{"formula": "Nb₂Zn₂Te₅", "sg": "#1", "xc": "r2SCAN+rVV10", "unit cell volume (45 atoms) [Å³]": 1197}
{"formula": "MgZn7Ge4", "sg": "P-43m", "xc": "r²SCAN", "unit cell volume [Å³]": 216.7, "number of formula units Z": 1, "volume per atom [Å³]": 18.06}
{"formula": "Na2CdGe", "sg": "F-43m", "xc": "PBE+SOC", "cell volume (Z = 4) [Å³]": 355.3, "volume per atom [Å³]": 22.20}
{"formula": "CaMgTi2O6", "sg": "I-42m", "xc": "MACE-MPA-0 (machine-learned potential)", "volume of the unit cell [Å³]": 220.9, "number of formula units Z": 2, "volume per atom [Å³]": 11.04}
{"formula": "Al₂MoTi₂", "sg": "#12", "xc": "r²SCAN", "unit cell volume [Å³]": 158.8, "number of formula units Z": 2}
{"formula": "Au4S3", "sg": "I41/amd", "xc": "r²SCAN", "volume of the unit cell (28 atoms) [Å³]": 662.3, "volume per atom [Å³]": 23.65}
{"formula": "Sn₃ZrSe₈", "sg": "#164", "xc": "rVV10", "unit-cell volume (12 atoms) [Å³]": 321.9}
{"formula": "barium uranate (BaUO₄)", "sg": "#57", "xc": "r2SCANh", "volume of the conventional unit cell [Å³]": 386.6, "number of atoms in the cell": 24}
{"formula": "GaInZnSe₄", "sg": "#82", "xc": "r2SCANh", "cell volume (Z = 2) [Å³]": 358.4}
{"formula": "TiSi₄C₅", "sg": "#44", "xc": "GFN1-xTB (tight binding)", "unit cell volume [Å³]": 226.3, "number of atoms in the cell": 20, "volume per atom [Å³]": 11.31}
{"formula": "cubic perovskite sodium magnesium fluoride", "xc": "SevenNet-l3i5 (machine-learned potential)", "unit cell volume [Å³]": 61.77, "number of formula units Z": 1, "volume per atom [Å³]": 12.35}
{"formula": "Ni₅Ir₄", "sg": "#139", "xc": "HSE06", "unit cell volume [Å³]": 218.5, "number of atoms in the cell": 18}
{"formula": "ScNO₄", "sg": "#141", "xc": "LDA", "unit cell volume (24 atoms) [Å³]": 218.3}
{"formula": "Ni₃PtFe₂Re₄", "sg": "#99", "xc": "MACE-MPA-0 (machine-learned potential)", "unit-cell volume (Z = 1) [Å³]": 131.4}
{"formula": "hexavanadium tridecaoxide (V₆O₁₃)", "sg": "#12", "xc": "BLYP", "volume of the unit cell [Å³]": 457.1, "number of formula units Z": 2}
{"formula": "HFeOSe", "sg": "#6", "xc": "r²SCAN", "conventional cell volume [Å³]": 111.1, "number of formula units Z": 2, "volume per atom [Å³]": 13.88}
{"formula": "Hf₃SiO₈", "sg": "#215", "xc": "r²SCAN", "unit cell volume [Å³]": 124.9, "number of formula units Z": 1}
{"formula": "Ag3P11", "sg": "Cm", "xc": "r²SCAN", "volume of the unit cell (Z = 2) [Å³]": 572.1}
{"formula": "Sr₅Ge₂Sb₂", "sg": "#64", "xc": "r2SCAN+rVV10", "volume of the conventional unit cell [Å³]": 1218, "number of atoms in the cell": 36}
{"formula": "Sn₂InPd₂Au", "sg": "#164", "xc": "r²SCAN", "unit cell volume (Z = 1) [Å³]": 121.2, "volume per atom [Å³]": 20.19}
{"formula": "c-boron arsenide", "xc": "HSE06+D3", "unit cell volume (8 atoms) [Å³]": 105.4, "volume per atom [Å³]": 13.18}
{"formula": "NiPtMo₆", "sg": "#123", "xc": "SevenNet-0 (machine-learned potential)", "remark": "doubtful: it relaxed to a cell whose proportions differ from the given one's by over 8%", "cell volume (Z = 1) [Å³]": 122.0, "volume per atom [Å³]": 15.25}
{"formula": "Rb3La2YSe6", "sg": "C2/m", "xc": "r2SCAN+rVV10", "volume of the conventional unit cell [Å³]": 779.5, "number of atoms in the cell": 24}
{"formula": "CaB2O4", "sg": "Cccm", "xc": "PBEsol", "unit-cell volume (Z = 4) [Å³]": 266.9}
{"formula": "willemite-II silicon nitride", "xc": "PET-OMat-S+D3(BJ) (machine-learned potential)", "unit cell volume (28 atoms) [Å³]": 268.4, "volume per atom [Å³]": 9.587}
{"formula": "SnCd₂SiAs₄", "sg": "#121", "xc": "HSE06", "unit-cell volume [Å³]": 417.5, "number of atoms in the cell": 16, "volume per atom [Å³]": 26.09}
{"formula": "wurtzite GaP", "sg": "P63mc", "xc": "PBE", "cell volume [Å³]": 83.45, "number of formula units Z": 2, "volume per atom [Å³]": 20.86}
{"formula": "BiSn", "sg": "#119", "xc": "PET-OMAD-S (machine-learned potential)", "unit cell volume [Å³]": 119.3, "number of atoms in the cell": 4}
{"formula": "SnCd₃SeTe₃", "sg": "#160", "xc": "r²SCAN", "conventional cell volume (hexagonal axes, 24 atoms) [Å³]": 665.8}
{"formula": "seifertite (silica)", "sg": "#60", "xc": "HSE06", "conventional cell volume [Å³]": 91.28, "number of formula units Z": 4}
{"formula": "SbHSF₁₀", "sg": "#14", "xc": "r2SCAN+rVV10", "cell volume [Å³]": 667.2, "number of formula units Z": 4}
{"formula": "SnBe₈Si₇As₄P₁₂", "sg": "#1", "xc": "HSE06", "cell volume V [Å³]": 559.7, "number of atoms in the cell": 32}